Calculated properties

formula  space group  case  method  result
SiO2(101) [I-42d] deposited on ZrSiO4(110) [I4_1/amd]  -  -  r²SCAN+rVV10  shortest film–substrate distance 1.66 Å
AlY2Si  Amm2, no. 38  -  r²SCAN  calculated band-gap energy 0.00 eV
Al6NiLa2Si4  R-3m, no. 166  -  r²SCAN  shear modulus G 52.6 GPa; Young's modulus of elasticity 131 GPa; lateral contraction ratio ν 0.25; crystallographic density Dx 3.88 g/cc; hydrostatic bulk modulus 86.2 GPa; AU 0.30
2D heterostructure PtSeS/W0.5Mo0.5Te2  -  -  r²SCAN+rVV10  binding energy between the layers 16.1 meV/Å²; d_interlayer 3.58 Å
Zn4KAs2P  P4/mmm, no. 123  -  r²SCAN  net magnetic moment μ 0.00 Bohr magnetons per atom
InAuSiTe4  C2, no. 5  -  phonons at Γ and the response to a field (r²SCAN)  static dielectric constant used in AMSET 9.4; effective phonon energy for polar optical scattering 16 meV
CuHfF6  C2/m  -  r²SCAN  net magnetic moment μ 0.00 Bohr magnetons per atom
Au2NaKSe2  Amm2, no. 38  -  r²SCAN  min. optical phonon freq. at Γ (imag. as negative) 21.97 cm-1; ε∞ (isotropic average) 5.000; zero-frequency electronic refractive index (directional average) 2.236
CoK2O2  P2_1/c, no. 14  at 300 K  r²SCAN+U  phononic part of the thermal conductivity 1.5 W m-1 K-1; phonon thermal conductivity of the isotopically pure crystal 1.5 W m-1 K-1; lattice thermal conductivity at a grain size of 100 nm 1.3 W m-1 K-1; lattice thermal diffusivity 0.77 mm²/s; isochoric heat capacity per unit volume 1.91 MJ/(m³ K); specific-heat-weighted anharmonic phonon linewidth in percent of frequency 4.5
padmaite (PdBiSe)  -  -  PBEsol with spin–orbit coupling  electrical resistivity at 300 K 51.0 micro-ohm cm
P-62m TaN(11-20) on Fm-3m PbS(100)  -  -  r²SCAN+rVV10  shortest film–substrate distance 2.95 Å
BiSnRb (001) surface  Pnma, no. 62  -  r²SCAN  surface formation energy 0.15 J m⁻²
ReCaN3  C2/c, no. 15  -  HSE  calculated minimum vertical gap between the valence and conduction bands 2.96 eV; calculated fundamental gap including spin–orbit effects 2.80 eV; calculated Eg^dir (with SOC) 2.90 eV
Rh5CoSc2B2  P4/mbm, no. 127  -  r²SCAN  mean atoms-in-molecules (AIM) basin volume for Sc 9.7 Å^3; mean atoms-in-molecules (AIM) basin volume for Co 11.6 Å^3; mean atoms-in-molecules (AIM) basin volume for Rh 16.9 Å^3; mean atoms-in-molecules (AIM) basin volume for B 7.4 Å^3
ZrAuAl  P63mc  -  r²SCAN  net magnetic moment μ 0.00 Bohr magnetons per atom
C10H22Cl6Ga2Se2  P-1  -  r²SCAN+rVV10 shifted to the HSE06 gap  threshold energy for direct absorption of 1 per micrometer 5.59 eV; calculated energy difference ΔE (absorption onset minus band gap) 0.02 eV; threshold energy for direct absorption of 10 per micrometer 5.82 eV; direct optical absorption coefficient α at λ = 589 nm 0.00 per μm; theoretical maximum power conversion efficiency of a 0.5 μm thick solar cell from direct absorption 0.0 %
UMoO6 (uranyl molybdate)  P2_1/c, no. 14  -  HSE  calculated minimum vertical gap between the valence and conduction bands 4.24 eV; calculated fundamental gap including spin–orbit effects 3.97 eV
BiLa2Tl3S6  C2/m, no. 12  -  r²SCAN+rVV10  electron DOS mass mde 0.34 mₑ; effective density of states for electrons at T = 300 K 5.1e+18 per cm³; spacing of the two lowest CBs 0.71 eV; effective hole mass 0.58 mₑ; mh* (DOS) 0.58 mₑ; hole effective density of states (Nv) at 300 K 1.1e+19 per cm³
CoThSiC  P4/nmm, no. 129  -  r²SCAN  unscreened free-carrier plasma energy ħω_p 3.97 eV; minimum Drude plasma frequency over polarization directions 3.26 eV; lowest plasmon excitation energy 17.25 eV; solar absorptivity of the opaque material 55 %; T_lum (film thickness 10 nm) 37 %; bandwidth of hyperbolic dispersion 0.00 eV
WBa2O3F4  Cc, no. 9  V_W^0, W-rich  r²SCAN  formation enthalpy 13.54 eV
SnMg3SrN4  Cm, no. 8  +2.25% biaxial strain in the (001) plane, other dimensions held  HSE  min. optical phonon freq. at Γ (imag. as negative) 50.99 cm-1
Ir3Ca5O12  P-62m, no. 189  -  r²SCAN  mean local plus induced spin moment per Ir atom 1.63 μ_B
Fe2CaSi3  Cmcm, no. 63  -  r²SCAN with spin–orbit coupling  magnetocrystalline anisotropy K 0.072 MJ/m³; magnetic anisotropy energy (MAE) 0.020 meV per magnetic atom
Ga4Zn3PdLa2  P-4m2, no. 115  -  r²SCAN  450 nm reflectance 54 %; 550 nm reflectance 58 %; 633 nm reflectance 60 %; 650 nm reflectance 60 %
chalcopyrite cadmium silicon diphosphide  -  temperature: 300, mass of: Si, mass: 118.7  Boltzmann equation in r²SCAN+rVV10, with Si's mass set to 118.7  κl,avg (300 K, BTE, r2SCAN, mass of one element modified) 18.31 W m-1 K-1; lattice thermal conductivity along the most conductive direction at 300 K (BTE, r2SCAN, atomic mass of one element changed) 18.46 W m-1 K-1; r2SCAN BTE phonon thermal conductivity κph in the direction of poorest heat conduction at 300 K, with one element assigned a different mass 18.03 W m-1 K-1; ratio of maximum to minimum directional lattice thermal conductivity at 300 K from the Boltzmann transport equation with r2SCAN and an altered atomic mass for one element 1.02; κ_lat (avg., isotopically pure, 300 K, r2SCAN-BTE, mass of one element modified) 19.00 W m-1 K-1; mean relative phonon linewidth at 300 K (BTE, r2SCAN, one element's mass changed) 0.51 %
GaIn9Ca2  P4/mmm, no. 123  -  r²SCAN  450 nm reflectance 83 %; 550 nm reflectance 86 %; 633 nm reflectance 87 %; 650 nm reflectance 87 %
Bi2InCa2  P6_3/mmc, no. 194  -  r²SCAN+rVV10  ωp 3.71 eV; root-mean-square Fermi velocity 6.16 ×10⁵ m/s; ρλ 26.5 ×10⁻¹⁶ Ω m²; minimum plasma energy ħω_p 3.20 eV; largest principal plasma frequency 3.94 eV; figure of merit ρλ along the optimal transport axis 26.2 ×10⁻¹⁶ Ω m²
In2Se2S  I4_1md, no. 109  F_S  DD-RSH-CAM  ε(0/+1) − Ev 2.26 eV; Ec − ε(0/+1) 0.84 eV; ε(-1/0) − Ev 2.43 eV; Ec − ε(-1/0) 0.67 eV
AlNi4Sc  Cmmm, no. 65  -  HSE03  min. optical phonon freq. at Γ (imag. as negative) 88.84 cm-1
PdCa4O6 (21-31) surface  R-3c, no. 167  -  r²SCAN+rVV10  surface formation energy 1.49 J m⁻²
Zr2S  P-3m1, no. 164  -  HISS  DOS near EF (about ±0.2 eV) 0.254 states/eV per atom; average electron speed at the Fermi level 5.614 10⁵ m/s
CuRuP  Pmn2_1, no. 31  -  r²SCAN  shortest Cu–P bond length 2.21 Å; shortest Ru–P bond length 2.30 Å